MACE-MPA-0 (machine-learned potential) run on cubic NiAg3 (Pm-3m, cubic) finished: unit cell volume = 65.11 Å³, number of atoms in the cell = 4
DFT-PBEsol run on cubic trilithium nitride (Pm-3m, cubic) finished: volume of the unit cell = 57.34 Å³, number of atoms in the cell = 4
DFT-PBEsol run on rhombohedral Sc5Mg2Hf2Ga4B16 (R-3m, rhombohedral) finished: cell volume V (hexagonal axes) = 970.9 Å³, number of atoms in the cell = 87
DFT-r2SCAN run on tetragonal Y2S (P4/nmm, tetragonal) finished: unit cell volume (Z = 2) = 155.2 Å³
DFT-r2SCAN run on tetragonal LaAu4Zn2 (I4/mmm, tetragonal) finished: unit-cell volume (Z = 2) = 266.3 Å³
DFT-r2SCAN run on cubic Li2MgIr (P-43m, cubic) finished: volume of the conventional unit cell (16 atoms) = 232.8 Å³
DFT-r2SCAN run on rhombohedral Fe9Co4Si3 (R-3m, rhombohedral) finished: volume of the conventional unit cell (hexagonal axes) = 530.9 Å³, number of formula units Z = 3
DFT-PBEsol run on orthorhombic Sc2Ru3Al (Cmmm, orthorhombic) finished: volume of the unit cell = 179.7 Å³, number of formula units Z = 2
DFT-r2SCAN run on rhombohedral YAu2Zn2Ga2 (R-3m, rhombohedral) finished: volume of the conventional unit cell (hexagonal axes, 21 atoms) = 382.0 Å³, volume per atom = 18.19 Å³
OFR2 run on trigonal Mg4Rh2Ag3 (P-3m1, trigonal) finished: cell volume = 143.5 Å³, number of formula units Z = 1
SevenNet-l3i5 (machine-learned potential) run on rhombohedral Sr2IrGa (R3m, rhombohedral) finished: volume of the unit cell (hexagonal axes, 12 atoms) = 415.7 Å³
DFT-r2SCAN run on orthorhombic Hf2ZrTi3Sn3 (Amm2, orthorhombic) finished: unit-cell volume (18 atoms) = 370.1 Å³
DFT-PBEsol run on cubic antiperovskite Ca3NSb finished: volume of the unit cell (Z = 1) = 111.3 Å³, volume per atom = 22.27 Å³
r2SCAN+rVV10 run on orthorhombic MoCoNi2 (Cmcm, orthorhombic) finished: cell volume V = 181.2 Å³, number of atoms in the cell = 16, volume per atom = 11.33 Å³
DFT-r2SCAN run on trigonal Al2WO6 (P-31m, trigonal) finished: unit cell volume (9 atoms) = 83.70 Å³
DFT-r2SCAN run on monoclinic Y3Sc7 (C2/m, monoclinic) finished: unit-cell volume = 556.8 Å³, number of formula units Z = 2
DFT-PBEsol run on monoclinic Hf3NiGe3 (C2/m, monoclinic) finished: unit-cell volume = 464.0 Å³, number of formula units Z = 4
DFT-r2SCAN run on AuHf7O16 (P1) finished: volume of the conventional unit cell (24 atoms) = 268.3 Å³
MS0 run on rhombohedral KLi2As (R3m, rhombohedral) finished: cell volume V (hexagonal axes, 12 atoms) = 301.2 Å³
optB86b-vdW run on tetragonal Cu2MoSe4 (I-42m, tetragonal) finished: cell volume (14 atoms) = 325.5 Å³
MACE-MPA-0 (machine-learned potential) run on orthorhombic ordered PbZr0.5Ti0.5O3 (Pmm2, orthorhombic) (remark: doubtful: it relaxed to a cell whose proportions differ from the given one's by over 8%) finished: cell volume (10 atoms) = 147.3 Å³, volume per atom = 14.73 Å³
DFT-r2SCAN run on rhombohedral CdHgSSe (R3m, rhombohedral) finished: conventional cell volume (hexagonal axes) = 330.3 Å³, number of formula units Z = 3
PET-OMat-S (machine-learned potential) run on tetragonal FeRh3AlGa (I4/mmm, tetragonal) finished: unit cell volume (24 atoms) = 328.3 Å³
DFT-PBEsol run on tetragonal Nb2CrCo (P4/mmm, tetragonal) finished: conventional cell volume (Z = 1) = 56.21 Å³